With r²SCAN+SOC, we obtain for hexagonal Mg<sub>2</sub>Ge (space group P-62m, no. 189) a unit cell volume of 178.8 Å³ and a number of atoms in the cell of 9. With SevenNet-0 (machine-learned potential), we obtain for monoclinic Na<sub>2</sub>Ga<sub>2</sub>SSe<sub>3</sub> (space group C2, no. 5) a unit cell volume (16 atoms) of 420.6 Å³. Calculations on tetragonal GaPO<sub>4</sub> (space group I-4, no. 82) with r²SCAN+rVV10 yield a unit cell volume (Z = 2) of 171.8 Å³. Calculations on monoclinic Na<sub>4</sub>NiO<sub>3</sub> (space group C2/m, no. 12) with r²SCAN+U yield a unit cell volume of 448.6 Å³ and a number of atoms in the cell of 32. With DFT-r2SCAN, we obtain for rhombohedral Pb<sub>3</sub>CdS<sub>2</sub>Se<sub>2</sub> (space group R-3m, no. 166) a unit cell volume (hexagonal axes) of 630.1 Å³ and a number of formula units Z of 3. Calculations on Cs4SeTe (space group R-3m) with DFT-r2SCAN yield a unit cell volume (hexagonal axes) of 992.0 Å³, a number of formula units Z of 3 and a volume per atom of 55.11 Å³. Calculations on Na2CeAu2Se4 (space group C2/m) with DFT-r2SCAN yield a unit cell volume (Z = 2) of 437.6 Å³. With MACE-MPA-0 (machine-learned potential), we obtain for ε-Cu3Sn (space group Pmmn) a unit cell volume (Z = 2) of 115.4 Å³. Calculations on rhombohedral Mg<sub>5</sub>Ga (space group R32, no. 155) with MS0 yield a unit cell volume (hexagonal axes) of 383.5 Å³ and a number of formula units Z of 3. With optB86b-vdW, we obtain for orthorhombic BaCd<sub>2</sub>AgZn (space group Fmm2, no. 42) a unit cell volume (Z = 4) of 506.4 Å³. With DFT-PBEsol, we obtain for Cd2HgSe3 (space group Cmc21) a unit cell volume (Z = 4) of 681.1 Å³. Calculations on orthorhombic TaIrSi (space group Pnma, no. 62) with DFT-PBE yield a unit cell volume (12 atoms) of 179.4 Å³.